DFT results

HSE06 on a learned potential's paths predicts that interstitial O (Oᵢ) diffusion in tetragonal zircon BVO (I4₁/amd) (path: the easiest) has a migration energy of 1.44 eV.
r2SCAN gives indium tellurate (Pnnm) a F_vib(50 K) of 70 meV per atom, a F_vib(100 K) of 68 meV per atom, a F_vib(200 K) of 59 meV per atom, a F_vib(298 K) of 44 meV per atom, a F_vib(600 K) of -40 meV per atom and a F_vib(1000 K) of -206 meV per atom.
r2SCAN gives Rb3Ca2PaO6 (C2/m) a m_e* of 13.00 m0.
HSE06 with spin–orbit coupling gives conduction electrons in Sr₅Bi₃F (I4/mcm) a Seebeck coefficient at 900 K and a carrier concentration of 1e+18 cm⁻³ of 6 μV/K, a Seebeck coefficient at 900 K and a carrier concentration of 1e+19 cm⁻³ of -78 μV/K and a Seebeck coefficient at 900 K and a carrier concentration of 1e+20 cm⁻³ of -158 μV/K.
GAM gives Ag₆SnSO₈ (I4₁/amd) a formation enthalpy of -0.68 eV/atom.
r2SCAN gives HfScRu (Pmmm) (+1.5% uniaxial strain along [010], other dimensions held) an average nearest-neighbor distance of 2.827 Å, a shortest Sc–X distance (X in the first shell) of 2.749 Å and a longest center-to-vertex distance in the Sc coordination polyhedron of 3.262 Å.
r2SCAN gives Sr₃Mn₄Ge₄ (I4̄3m) a largest sphere-integrated spin magnetic moment of 3.71 Bohr magnetons and an energy of the lowest competing magnetic order relative to the lowest altermagnetic order of -58 meV per magnetic atom.
r2SCAN predicts that NbMoB₂ (Amm2) has a C44 of 224 GPa, a C55 of 194 GPa and a C66 of 246 GPa.
r2SCAN gives PtZnGa (P4/nmm) a plasma frequency ω_p of 7.69 eV, a Fermi velocity v_F (rms) of 10.4 ×10⁵ m/s, a product of resistivity and mean free path of 9.08 ×10⁻¹⁶ Ω m², an ω_p,min of 7.14 eV, an ω_p,max of 7.95 eV and a ρλ along the most favorable axis of 8.44 ×10⁻¹⁶ Ω m².
r2SCAN gives Na3PaTi2S6 (C2/m) an average Bader volume per Na atom of 9.0 Å^3, an average Bader volume per Pa atom of 19.0 Å^3, an average Bader volume per Ti atom of 10.8 Å^3 and an average Bader volume per S atom of 29.0 Å^3.
r2SCAN+rVV10 predicts that ZrN(100) (Fm3̄m) on top of TiAlN₂(110) (P4/mmm) [rock salt (100)], lattice match 2 has a work of separation of 1.30 J m-2, a minimum interfacial distance of 2.00 Å and a ΔΦ (ZrN relative to TiAlN₂) of -0.360 eV.
HSE06 predicts that SrCaCu (Cmcm) has a calculated VBM–CBM gap of 0.00 eV.
r2SCAN with spin–orbit coupling gives hole transport in Ruddlesden–Popper K₂La₂Ti₃O₁₀ a Seebeck coefficient at 600 K and a carrier concentration of 1e+18 cm⁻³ of 816 μV/K, a Seebeck coefficient at 600 K and a carrier concentration of 1e+19 cm⁻³ of 618 μV/K, a Seebeck coefficient at 600 K and a carrier concentration of 1e+20 cm⁻³ of 420 μV/K and a Seebeck coefficient at 600 K and a carrier concentration of 1e+21 cm⁻³ of 220 μV/K.
r2SCAN gives ZrCuGe₂ (P4/nmm) a temperature coefficient of resistance (TCR) at 300 K of 0.37 % per K, a resistivity ρ at T = 77 K of 3.2 micro-ohm cm, a ρ_wire (8 nm, 300 K, best of three axes) of 36 micro-ohm cm, a current-weighted electron mean free path at 300 K of 6.7 nm, a Drude momentum relaxation time at 300 K of 9.6 fs and an electronic thermal conductivity from the Wiedemann–Franz law at 300 K of 31 W/m-K.
r2SCAN predicts that InGa₄P₂As₃ (Imm2) has a m_h* (harmonic average over directions) of 0.328 m0.
r2SCAN predicts that titanium monoselenide (P6̄m2) has a magnetization M of 0.00 μ_B/atom.
r2SCAN predicts that Sc6Sn2O (P-3m1) has a relative mass increase Δm/m_0 for the first Mg uptake step of 4.0 %.
r2SCAN predicts that Pd₂Tl (Pnma) has a plasma frequency ω_p of 4.74 eV, a Fermi velocity v_F (rms) of 6.01 ×10⁵ m/s, a product of resistivity and mean free path of 14.8 ×10⁻¹⁶ Ω m², an ω_p,min of 2.94 eV, an ω_p,max of 6.08 eV and a ρλ along the most favorable axis of 11.0 ×10⁻¹⁶ Ω m².
r2SCAN gives VNiGa₂ (P4/mmm) a principal component of the electric field gradient at the vanadium site of 0.70 ×10²¹ V/m², an EFG asymmetry parameter η at the V site of 0.00, an abs(C_Q) for V of 0.875 MHz, a highest pure quadrupole resonance frequency of vanadium of 0.188 MHz, a principal component of the electric field gradient at the nickel site of 2.79 ×10²¹ V/m² and an EFG asymmetry parameter η at the Ni site of 0.00.
r2SCAN predicts that TaNb₃Mn₄ (P4/mmm) has a mean ε2 over 800–2500 nm (interband only, no Drude term) of 15.
r2SCAN+rVV10 predicts that PdAsSe₄ (P2/m) has an average Bader charge of Pd of 0.32 e, an average Bader charge of As of 0.65 e and an average Bader charge of Se of -0.24 e.
r2SCAN gives the (121) face of orthorhombic perovskite cadmium titanium oxide (Pnma) a surface formation energy of 1.12 J m-2.
r2SCAN gives Ba₃Pd₄Ag₂ (C2/m) a CIELAB lightness L* of 70, a CIE a* of 0.00, a CIELAB b* of 0.00 and a metric chroma C*_ab of 0.00.
RPA+ on HSE06's orbitals gives interstitial C (Cᵢ) diffusion in zinc-blende gallium antimonide (charge state 0) a 3D migration barrier of 0.41 eV.